Computed values

Crystal & Symmetry & Functional & Remark & Magnetic moment [μB per formula unit] \\
\hline
VCr$_{3}$As$_{4}$ & P2/m & r2SCAN & - & 0.55 \\
Li$_{2}$PdCl$_{4}$ & C2/m & HSEsol & - & 0.00 \\
MgNpRuO$_{6}$ & P321 & r2SCAN & the magnetic order is undecided & 2.33 \\
monoclinic SnHgCu2Te2S2 & C2 & r2SCAN+rVV10 & - & 0.00 \\
Zr2AuIn & P4/mmm & r2SCAN & - & 0.00 \\
LaTiO$_{3}$ & P$\bar{3}$m1 & r2SCAN & - & 0.00 \\
URhGe$_{2}$ & Immm & r2SCAN & - & 0.00 \\
clathrate-I Ba$_{4}$Au$_{3}$Ge$_{20}$ & - & r2SCAN+rVV10 & - & 0.00 \\